Within DFT-r2SCAN, CdPt3O6 in Cmmm, #65 is found to have a cell volume V of 234.8 Å³ and a number of atoms in the cell of 20.